Calculated properties

inverse spinel Ga2MgO4 (#74), antisite Ga on the Mg sublattice, under the most favorable growth conditions for the defect; r²SCAN with HSE06 band edges (remark: further charges may be stable); charge-state +1 formation energy (EF at the VB maximum): -3.75 eV